First-principles data

When CsAuI$_2$Cl (No. 12) is calculated with PBE, the cell volume per atom is 41.4 Å³ per atom.
We ran PBE+D3(BJ) on Hf$_3$ZrSSe$_7$ (No. 8) and found that its cell volume per atom is 24.0 Å³ per atom.